{"formula": "Fe11Si5", "sg": "Pm-3m", "case": "Ge substituting for Fe (next to 8 Fe), 1 in 22", "xc": "SevenNet-l3i5 (machine-learned potential)", "ΔE_sub [eV]": 0.32}
{"formula": "CaSc2O4", "sg": "Cmcm", "case": "Sc vacancy, in the growth that favours it most", "xc": "r²SCAN with HSE06 band edges", "remark": "further charges may be stable", "defect formation energy at the valence band maximum (q = +1) [eV]": 4.09, "defect formation energy at the valence band maximum (q = 0) [eV]": 5.21, "defect formation energy at the valence band maximum (q = -1) [eV]": 6.71, "defect formation energy at the valence band maximum (q = -2) [eV]": 7.17, "defect formation energy at the valence band maximum (q = -3) [eV]": 9.01}